According to PET-OMat-S (machine-learned potential), the Ta-Co-Ga compound TaCo2Ga [#123] has a cell volume of 53.48 Å³, a number of atoms in the cell of 4 and a volume per atom of 13.37 Å³. According to PET-MAD-S 1.6 (machine-learned potential), BaScCuS3 (barium scandium copper sulfide) [#63] has a cell volume (24 atoms) of 514.4 Å³. According to DFT-PBEsol, the Ba-Pb compound BaPb [#63] has a cell volume (Z = 4) of 322.0 Å³. According to DFT-r2SCAN, Sn3Si4C3 [#8] has a cell volume (20 atoms) of 328.9 Å³ and a volume per atom of 16.45 Å³. At the DFT-PBEsol level, NaInSe2 [P-3m1] shows a cell volume of 95.58 Å³, a number of atoms in the cell of 4 and a volume per atom of 23.89 Å³. According to BLYP, the Th-Rh compound Th7Rh3 [#186] has a cell volume (20 atoms) of 586.0 Å³. At the SCAN level, GaBAs2 [#156] shows a cell volume of 71.71 Å³, a number of formula units Z of 1 and a volume per atom of 17.93 Å³. At the DFT-r2SCAN level, the Rb-K-Zn-Sn compound RbKZnSn [#11] shows a cell volume (8 atoms) of 299.0 Å³. At the DFT-PBEsol level, C-type Y2O3 shows a cell volume (80 atoms) of 1172 Å³. At the DFT-PBEsol level, Pb3SSe2 [#164] shows a cell volume (6 atoms) of 164.1 Å³. At the DFT-r2SCAN level, the Ho-Ir-Zn compound Ho2Ir2Zn [#71] shows a cell volume of 195.2 Å³ and a number of formula units Z of 2. At the DFT (LDA) level, Ti3SnO8 (titanium tin oxide) [#21] shows a cell volume of 281.6 Å³ and a number of formula units Z of 2.